formula; symmetry; functional; result
NaLi2Ti6B14; R-3m; r2SCAN meta-GGA; "volume of the conventional unit cell (hexagonal axes) 681.0 Å³; number of atoms in the cell 69"
Zr₂CrAg₃; Cm; DFT (PBE); volume of the conventional unit cell (Z = 2) 230.5 Å³
rock-salt ScP; -; DFT-LDA; volume of the conventional unit cell (8 atoms) 140.8 Å³
Nb4BCP2; P-3m1; SevenNet-0 (machine-learned potential); "volume of the conventional unit cell (Z = 1) 113.7 Å³; volume per atom 14.22 Å³"
B20 PtAl; P2₁3; HSE06 hybrid DFT; "volume of the conventional unit cell 115.6 Å³; number of formula units Z 4"
SiP₂N₄S; P2₁; r2SCAN+rVV10; "volume of the conventional unit cell (Z = 8) 822.4 Å³; volume per atom 12.85 Å³"
Ni₂CuIn₂; P3m1; PET-OMat-S (machine-learned potential); "volume of the conventional unit cell 81.82 Å³; number of formula units Z 1; volume per atom 16.36 Å³"
wolframite-type ScTaO₄; -; r2SCAN meta-GGA; "volume of the conventional unit cell 139.7 Å³; number of atoms in the cell 12"